Computed values

orthorhombic BFe2GaO5(001) (#55) by r2SCAN+U → adsorption energy of H2O on a metal or metalloid ion -0.82 eV, adsorption energy of NH3 on a metal or metalloid ion -1.07 eV, adsorption energy of H2O on a metal or metalloid ion less that of NH3 0.25 eV